a fit to the RPA's screening (on r2SCAN's bands) run on Bi4Se3S3 (space group Pmc21) finished: screening parameter = 1.21 Å⁻¹
a fit to the RPA's screening (on r2SCAN's bands) run on ZnSi2S (space group R3m, No. 160) finished: screening parameter = 1.25 Å⁻¹